Calculated properties

## SrNd2B15H2 (space group P4/mmm)
r2SCAN results
lowest plasma energy Ep over electric-field directions: 0.08 eV
ωp,mid/ωp,max (principal values): 1
flat-surface solar absorptance: 50 %
visible light transmittance of a film 10 nm thick: 86 %
localized surface plasmon resonance quality factor −ε1/ε2 at 633 nm: 0.00
reflectivity at 633 nm: 5 %

## SrB2S3O13 (space group Pnma)
r2SCAN results
energy separation between the two highest valence bands: 0.00 eV

## HgGeSb2 (space group I-42d)
r2SCAN+rVV10 results
V/N: 31.0 Å^3/atom

## Ta2Nb3Ru5 (space group P2/m), neutral Ta-on-Ru antisite (next to 4 Nb, 6 Ru and 4 Ta), 30-atom cell
r2SCAN results
D(E) averaged from about 0.4 eV below to about 0.4 eV above EF: 0.693 states/eV per atom

## La6FeCoSn2 (space group I4mm), -3% uniaxial strain parallel to [100]
PBEsol results
D(E) averaged from about 0.2 eV below to about 0.2 eV above EF: 0.664 states/eV per atom
strain energy Es: 7.099 meV atom⁻¹
σ (uniaxial, tension positive): -2.665 GPa

## FePd8Cu2 (space group C2/m)
r2SCAN results
V/N: 14.2 Å^3/atom

## CaMg4La5 (space group P4/mmm)
PET-OMat-S (machine-learned potential) results
GH: 15.56 GPa
isotropic Young's modulus in the Voigt–Reuss–Hill (VRH) scheme: 39.25 GPa
single-crystal elastic constant C11: 39.39 GPa
single-crystal elastic constant C12: 25.28 GPa
single-crystal elastic constant C13: 23.07 GPa
single-crystal elastic constant C33: 29.69 GPa

## Pna21 BiInO3(100) on P4mm BaTiO3(110)
r2SCAN+rVV10 results
ideal work of separation: 2.30 J/m²
minimum distance across the interface d_min: 2.01 Å
interface dipole: 0.174 eV

## Rb2TlP7 (space group P1)
r2SCAN+rVV10 results
heat of formation: -0.32 eV per atom

## Ba3Sr3As2PBr3 (space group Cm), +1.2% (010) biaxial strain
PBEsol results
lowest optical phonon frequency at Γ (imaginary shown as negative): 56.30 cm^-1

## CaLa2F8 (space group C2/m)
r2SCAN results
B/G: 2.19
longitudinal sound velocity: 5.17 km s⁻¹
transverse sound velocity: 2.76 km s⁻¹
Debye sound velocity vD: 3.08 km s⁻¹
Debye temperature (ΘD): 386 K
minimum lattice thermal conductivity: 1.1 W/mK

## Sn3Se4 (space group R-3m), T/K = 300
r2SCAN+rVV10 results
cubic anharmonicity of the forces at classical thermal amplitudes as a percentage of the harmonic term: 24
four-phonon share of heat-carrying phonon scattering in per cent: 8
tunnelling contribution as a percentage of thermal conductivity: 6

## Mo3Al4 (space group I4/mmm), keeping the Cr3Al4 lattice
PBEsol results
theoretical bandgap: 0.00 eV

## amorphous Sb30Se70
r2SCAN+rVV10 results
remark: a learned potential made the glass
⟨CN⟩: 2.49
formation energy: -0.103 eV per atom

## ErPt (space group Pnma)
r2SCAN results
interband ε2 at 3 eV: 15
interband ε2 at 5 eV: 8.5

## Ta2MoO6 (space group P-31m)
r2SCAN+U results
band gap pressure coefficient: -1.5 meV/GPa
theoretical volume deformation potential of the band gap aV: 0.28 eV
theoretical hydrostatic deformation potential of the lowest direct gap (dE/d ln V): -0.25 eV
log-log slope of magnetic moment versus volume: 0.26
hydrostatic bulk modulus: 182 GPa

## Ru4Rh5 (space group I4/mmm)
r2SCAN-L results
D(E) averaged from about 0.2 eV below to about 0.2 eV above EF: 0.961 states/eV per atom

## TaMo3 (space group P4/mmm), neutral Mo vacancy (site 4 of 4), 32-atom cell, Ta-rich
r2SCAN+SOC results
remark: doubtful: it includes the strain energy of another functional's geometry
energy of formation: 3.51 eV

## La4RhTe3 (space group P2/c)
r2SCAN+rVV10 results
5d orbital population per La atom (occupied states): 2.1
EF-referenced center of mass of the occupied La 5d partial DOS: -2.59 eV
4f orbital population per La atom (occupied states): 0.2
EF-referenced center of mass of the occupied La 4f partial DOS: -2.30 eV
4d orbital population per Rh atom (occupied states): 8.3
EF-referenced center of mass of the occupied Rh 4d partial DOS: -2.55 eV

## LiLa2NbO6 (space group P2_1/c)
r2SCAN results
CBM effective mass: 2.80 m_0

## MgCd4O5 (space group I-4), holes
r2SCAN+SOC results
remark: The undoped crystal's own electrons and holes change the coefficient by 10 μV/K or more up to 10¹⁸ per cm³ at 600 K and up to 10¹⁹ at 900 K, and the second set's often at heavier doping and lower temperature too. Those values, of which some even have their sign reversed, hang on the gap, and on giving electrons and holes the same relaxation time. r2SCAN usually makes a gap too narrow. HSE06 gives these bands a gap of 1.62 eV
maximum power factor divided by relaxation time at room temperature: 20 ×10¹⁰ W/(m K² s)
maximum power factor divided by relaxation time at 600 K: 41 ×10¹⁰ W/(m K² s)
maximum power factor divided by relaxation time at 900 K: 50 ×10¹⁰ W/(m K² s)

## La2AlTe (space group Cmcm)
r2SCAN results
heat of formation: -1.12 eV per atom

## LaScMg4 (space group Cm)
r2SCAN results
electric field gradient Vzz at La: 23.3 ×10²¹ V/m²
η of the EFG at La: 0.17
abs(CQ) for La: 116 MHz
highest zero-field quadrupole resonance frequency of the La nuclei: 24.8 MHz
electric field gradient Vzz at Sc: -1.45 ×10²¹ V/m²
η of the EFG at Sc: 0.56

## KCmGeS4 (space group P21)
r2SCAN+rVV10 results
effective mass of holes in the b direction: 0.35 m_0
hole effective mass mh* at 6° from [100]: 4.4 m_0
hole effective mass at 6° from the normal to the ab plane: 23 m_0

## Fe3Co4Al (space group P4/mmm)
r2SCAN results
average linear CTE at 100 K: 3.7 ×10⁻⁶ K⁻¹
average linear CTE at 200 K: 7.4 ×10⁻⁶ K⁻¹
average linear CTE at room temperature: 8.5 ×10⁻⁶ K⁻¹
average linear CTE at 400 K: 8.9 ×10⁻⁶ K⁻¹
average linear CTE at 500 K: 9.2 ×10⁻⁶ K⁻¹
average linear CTE at 700 K: 9.3 ×10⁻⁶ K⁻¹

## Na4MgU3N8 (space group R-3m)
r2SCAN results
6d orbital population per U atom (occupied states): 2.1
mean energy of the filled uranium 6d states measured from the valence band edge: -2.78 eV
5f orbital population per U atom (occupied states): 2.6
mean energy of the filled uranium 5f states measured from the valence band edge: -1.30 eV
2p orbital population per N atom (occupied states): 3.9
mean energy of the filled nitrogen 2p states measured from the valence band edge: -1.78 eV

## Ni4TiGeO8 (space group F-43m), (100) surface, ending in half a plane of Ni2O4 over Ti, from the bulk band edges
r2SCAN+U results
valence band maximum below the vacuum level: 7.44 eV

## Ba3Sn2P4 (space group P2_1/c), S incorporated on the P sublattice, atomic position 4e: 0.07, 0.68, 0.2
DD-RSH-CAM results
remark: further charges may be stable
(+1/−1) level relative to the valence band maximum: 1.32 eV
(+1/−1) level's depth below the conduction band minimum: 0.10 eV

## Na2MnInSe4 (space group P2/m)
r2SCAN results
Drude plasma frequency: 1.56 eV
root-mean-square Fermi velocity: 3.13 ×10⁵ m/s
product of resistivity and mean free path: 67.4 ×10⁻¹⁶ Ω m²
smallest intraband plasma frequency: 0.93 eV
largest principal plasma frequency: 1.83 eV
product of bulk resistivity and mean free path (ρ0λ) along the optimal axis: 51.8 ×10⁻¹⁶ Ω m²

## VPd2 on c-BN(001)
r2SCAN results
interfacial energy σ: 3.64 J/m²

## Cs2NpO2F4 (space group C2/m)
HSE06 results
max. abs. magnetic moment per Np atom (within atomic spheres): 0.81 μB

## Na2AgAuTe2 (space group P-6m2)
PBEsol results
lowest optical phonon frequency at Γ (imaginary shown as negative): -25.19 cm^-1